Within DFT-r2SCAN, K2 Na1 P3 Zn3 (space group P$\bar{6}$m2) is found to have a density of 3.13 g/cm³, an energy above competing phases of 17 meV/atom and a cohesive energy of 2.49 eV/atom. Within DFT-r2SCAN, Ge2 Si1 V6 (space group P$\bar{6}$2m) is found to have a density of 6.31 g/cm³, a cohesive energy of 4.89 eV/atom and a states at Fermi level of 0.68 per eV per atom. Be1 Gd1 Pt1 (space group Pnma) was studied in DFT-r2SCAN, where its density equals 11.26 g/cm³, its energy above competing phases equals 77 meV/atom, its cohesive energy equals 5.33 eV/atom and its states at Fermi level equals 0.61 per eV per atom. Within r²SCAN+U, Au2 Ni2 O8 Pd3 (space group P$\bar{1}$) is found to have a density of 7.68 g/cm³.